First-principles data

- ScMgZr2N in P4/mmm: DFT-r2SCAN G 82.9 GPa, E 202 GPa, Poisson coefficient 0.22, D_calc 4.82 g/cm3, incompressibility K 120 GPa, AU 0.04
- HfTi5C5 in C2/m, monoclinic: DFT-r2SCAN G 163 GPa, E 393 GPa
- BaPd2Si2 in P4/mmm: DFT-r2SCAN G 48 GPa, E 122 GPa
- Sr2Al7 in P-3m1, trigonal: DFT-r2SCAN G 38.0 GPa, E 93.2 GPa, Poisson coefficient 0.23, D_calc 3.07 g/cm3, incompressibility K 56.3 GPa, AU 0.05
- Pt5AuSi in P4/mmm: DFT-r2SCAN G 58.0 GPa, E 160 GPa, Poisson coefficient 0.38, D_calc 18.1 g/cm3, incompressibility K 227 GPa, AU 1.2
- Y2CoSi in Amm2, orthorhombic: DFT-r2SCAN G 39.9 GPa, E 101 GPa, Poisson coefficient 0.27, D_calc 5.07 g/cm3, incompressibility K 72.2 GPa, AU 0.62
- Cs2Zn3SnAs4 in C222, orthorhombic: r2SCAN+rVV10 G 19.3 GPa, E 48.7 GPa, Poisson coefficient 0.26, D_calc 5.49 g/cm3, incompressibility K 32.2 GPa, AU 0.65
- Na4Ni(P2O7)F2 in Imma, orthorhombic: r2SCAN+U G 31.7 GPa, E 80.5 GPa, Poisson coefficient 0.27, D_calc 2.95 g/cm3, incompressibility K 57.9 GPa, AU 0.14
- Nb4AuC2Se in P-6m2, hexagonal: DFT-r2SCAN G 85.0 GPa, E 221 GPa, Poisson coefficient 0.30, D_calc 9.38 g/cm3, incompressibility K 180 GPa, AU 0.74
- NiS6F2 in C2/m, monoclinic: r2SCAN+rVV10 G 11.9 GPa, E 30.8 GPa, Poisson coefficient 0.29, D_calc 2.86 g/cm3, incompressibility K 19.3 GPa, AU 6.7
- SiC3 in C2/m, monoclinic: DFT-r2SCAN G 26 GPa, E 70 GPa
- Pr3O4Br in Cmcm, orthorhombic: r2SCAN+rVV10 G 31 GPa, E 85 GPa
- Sr4Sn5Si2 in P2/m, monoclinic: DFT-r2SCAN G 26.6 GPa, E 65.3 GPa, Poisson coefficient 0.22, D_calc 5.03 g/cm3, incompressibility K 39.2 GPa, AU 0.14
- Na4Cu3FeO8 in C2/m, monoclinic: r2SCAN+U G 50 GPa, E 126 GPa
- Na2Au3Zn in R-3m: r2SCAN+rVV10 G 30 GPa, E 81 GPa
- BiFeSb14Te24 in Cm, monoclinic: r2SCAN+rVV10 G 19 GPa, E 47 GPa
- AsSe2 in C2, monoclinic: r2SCAN+rVV10 G 9.5 GPa, E 24.4 GPa, Poisson coefficient 0.29, D_calc 4.87 g/cm3, incompressibility K 14.2 GPa, AU 4.1
- Dy5Mg24 in I-43m, cubic: DFT-r2SCAN G 23.9 GPa, E 60.2 GPa, Poisson coefficient 0.26, D_calc 3.28 g/cm3, incompressibility K 41.9 GPa, AU 0.24
- Pr3Pd7As4 in C2/m, monoclinic: DFT-r2SCAN G 42 GPa, E 114 GPa
- Sc5Ru2 in C2/c: DFT-r2SCAN G 26.3 GPa, E 71.2 GPa, Poisson coefficient 0.35, D_calc 4.86 g/cm3, incompressibility K 79.0 GPa, AU 1.1
- Ta3V2W4 in P-3m1, trigonal: DFT-r2SCAN G 57.9 GPa, E 161 GPa, Poisson coefficient 0.39, D_calc 16 g/cm3, incompressibility K 241 GPa, AU 0.78
- SrLaAgIn in F-43m, cubic: DFT-r2SCAN G 16.8 GPa, E 44.5 GPa, Poisson coefficient 0.32, D_calc 6.13 g/cm3, incompressibility K 42.1 GPa, AU 1.6
- gallium niobate in I4_1md, tetragonal: DFT-r2SCAN G 97.3 GPa, E 255 GPa, Poisson coefficient 0.31, D_calc 5.77 g/cm3, incompressibility K 220 GPa, AU 0.99
- KAlSe2 in I4/mcm, tetragonal: DFT-r2SCAN G 18 GPa, E 45 GPa